Q: What does r²SCAN give for BaCa2Au9 (space group No. 166)?
A: The volume of the unit cell (hexagonal axes, 36 atoms) is 780.1 Å³ and the volume per atom is 21.67 Å³.

Q: What does r²SCAN give for La36TaW5O72 (space group No. 2)?
A: The unit cell volume (114 atoms) is 1829 Å³ and the volume per atom is 16.04 Å³.